[r²SCAN+rVV10] monoclinic URbCsSe3 (C2/c): quadrupole coupling size (Rb) = 12.8 MHz, highest NQR line (Rb) = 6.88 MHz
[r²SCAN+rVV10] triclinic C26H18Cl6N2O2 (P-1): quadrupole coupling size (N) = 3.85 MHz, highest NQR line (N) = 2.92 MHz
[r²SCAN+U] monoclinic BiCoO5P (P21/c): quadrupole coupling size (Co) = 96.4 MHz, highest NQR line (Co) = 20.3 MHz, field gradient Vzz (P) = -0.60 ×10²¹ V/m², field gradient's asymmetry (P) = 0.44
[DFT (r2SCAN)] rhombohedral InMg2BiO6 (R3): quadrupole coupling size (In) = 110 MHz, highest NQR line (In) = 18.4 MHz
[DFT (r2SCAN)] Sc6NiAl2 (P-62m): quadrupole coupling size (Al) = 11.7 MHz, highest NQR line (Al) = 3.51 MHz
[DFT (r2SCAN)] Sr3InAlO6 (R-3c): quadrupole coupling size (In) = 219 MHz, highest NQR line (In) = 36.5 MHz, field gradient Vzz (Al) = -0.34 ×10²¹ V/m², field gradient's asymmetry (Al) = 0.00, quadrupole coupling size (Al) = 1.20 MHz, highest NQR line (Al) = 0.360 MHz
[DFT (r2SCAN)] orthorhombic ScCuS2 (Pnma): quadrupole coupling size (Sc) = 1.85 MHz, highest NQR line (Sc) = 0.386 MHz
[DFT (r2SCAN)] rhombohedral KSr3C4O12 (R32): quadrupole coupling size (Sr) = 20.8 MHz, highest NQR line (Sr) = 3.46 MHz
[DFT (r2SCAN)] orthorhombic MgSr (Cmcm): quadrupole coupling size (Mg) = 5.28 MHz, highest NQR line (Mg) = 1.52 MHz
[DFT (r2SCAN)] hexagonal Au2PtMg3Sc3 (P-62m): quadrupole coupling size (Mg) = 4.00 MHz, highest NQR line (Mg) = 1.19 MHz
[DFT (r2SCAN)] trigonal GaBaGeH (P3m1): quadrupole coupling size (Ga) = 11.6 MHz, highest NQR line (Ga) = 5.81 MHz, field gradient Vzz (Ge) = -9.68 ×10²¹ V/m², field gradient's asymmetry (Ge) = 0.00, quadrupole coupling size (Ge) = 45.9 MHz, highest NQR line (Ge) = 7.65 MHz
[DFT (r2SCAN)] tetragonal Cu2La5Ge (I4/mcm): quadrupole coupling size (Ge) = 26.7 MHz, highest NQR line (Ge) = 4.45 MHz
[DFT (r2SCAN)] triclinic NH4ZnBP2O8 (P-1): quadrupole coupling size (Zn) = 6.01 MHz, highest NQR line (Zn) = 1.67 MHz, field gradient Vzz (B) = 0.153 ×10²¹ V/m², field gradient's asymmetry (B) = 0.49, quadrupole coupling size (B) = 0.150 MHz, highest NQR line (B) = 0.078 MHz
[r²SCAN+U] Ca2CoVO6 (P21/m): quadrupole coupling size (V) = 4.97 MHz, highest NQR line (V) = 1.06 MHz
[r²SCAN+U] tetragonal NpRb2Br2Cl4 (I4/mmm): quadrupole coupling size (Br) = 51.5 MHz, highest NQR line (Br) = 25.7 MHz, field gradient Vzz (Cl) = 2.78 ×10²¹ V/m², field gradient's asymmetry (Cl) = 0.13, quadrupole coupling size (Cl) = 5.49 MHz, highest NQR line (Cl) = 2.75 MHz
[r²SCAN+U] francisite-type YCu3O8Se2Cl: quadrupole coupling size (Cl) = 10.0 MHz, highest NQR line (Cl) = 5.01 MHz
[DFT (r2SCAN)] tetragonal InNi2Sc3 (P4/mmm): quadrupole coupling size (In) = 146 MHz, highest NQR line (In) = 24.4 MHz
[DFT (r2SCAN)] trigonal Ti6ON (P-31c): quadrupole coupling size (O) = 0.191 MHz, highest NQR line (O) = 0.057 MHz, field gradient Vzz (N) = -0.41 ×10²¹ V/m², field gradient's asymmetry (N) = 0.00, quadrupole coupling size (N) = 0.204 MHz, highest NQR line (N) = 0.153 MHz
[r²SCAN+U] rhombohedral Fe7MnSr7BaO24 (R3m): quadrupole coupling size (Mn) = 1.22 MHz, highest NQR line (Mn) = 0.366 MHz
[r²SCAN+rVV10] rhombohedral Hg2NaCsI6 (R-3): quadrupole coupling size (Na) = 0.059 MHz, highest NQR line (Na) = 0.029 MHz, field gradient Vzz (I) = 55.6 ×10²¹ V/m², field gradient's asymmetry (I) = 0.18, quadrupole coupling size (I) = 925 MHz, highest NQR line (I) = 276 MHz
[DFT (r2SCAN)] HfNbSn (P4/nmm): quadrupole coupling size (Nb) = 16.5 MHz, highest NQR line (Nb) = 2.74 MHz, field gradient Vzz (Sn) = -4.19 ×10²¹ V/m², field gradient's asymmetry (Sn) = 0.00
[r²SCAN+rVV10] orthorhombic ThInLiTe3 (Cmcm): quadrupole coupling size (In) = 59.7 MHz, highest NQR line (In) = 9.80 MHz, field gradient Vzz (Th) = -7.69 ×10²¹ V/m², field gradient's asymmetry (Th) = 0.96, quadrupole coupling size (Th) = 578 MHz, highest NQR line (Th) = 154 MHz
[DFT (r2SCAN)] AuGaCr4S8 (F-43m): quadrupole coupling size (Cr) = 2.10 MHz, highest NQR line (Cr) = 1.07 MHz
[DFT (r2SCAN)] monoclinic Au6Pd2Ti (C2/m): quadrupole coupling size (Pd) = 71.9 MHz, highest NQR line (Pd) = 21.6 MHz
[DFT (r2SCAN)] SrPd4Sn2 (P42/mnm): quadrupole coupling size (Pd) = 50.6 MHz, highest NQR line (Pd) = 15.1 MHz, field gradient Vzz (Sn) = 8.05 ×10²¹ V/m², field gradient's asymmetry (Sn) = 0.06
[DFT (r2SCAN)] trigonal cadmium hexacyanoosmate(II) (P-31m): quadrupole coupling size (N) = 2.52 MHz, highest NQR line (N) = 1.99 MHz
[r²SCAN+rVV10] triclinic C20H13N3OS (P-1): quadrupole coupling size (S) = 33.0 MHz, highest NQR line (S) = 16.5 MHz
[DFT (r2SCAN)] tetragonal ZnNi9Nb2 (P4/mmm): quadrupole coupling size (Zn) = 1.02 MHz, highest NQR line (Zn) = 0.306 MHz
[r²SCAN+rVV10] monoclinic BaCsAsSe4 (P21/m): quadrupole coupling size (Ba) = 39.8 MHz, highest NQR line (Ba) = 20.0 MHz, field gradient Vzz (As) = 2.84 ×10²¹ V/m², field gradient's asymmetry (As) = 0.29, quadrupole coupling size (As) = 21.4 MHz, highest NQR line (As) = 10.8 MHz
[DFT (r2SCAN)] tetragonal ZnIrNi (I4mm): quadrupole coupling size (Zn) = 7.87 MHz, highest NQR line (Zn) = 2.36 MHz
[DFT (r2SCAN)] Ni3ZnB (Pmma): quadrupole coupling size (B) = 0.523 MHz, highest NQR line (B) = 0.293 MHz
[r²SCAN+rVV10] Cs2HgZn2Se4 (C2/m): quadrupole coupling size (Zn) = 7.22 MHz, highest NQR line (Zn) = 1.92 MHz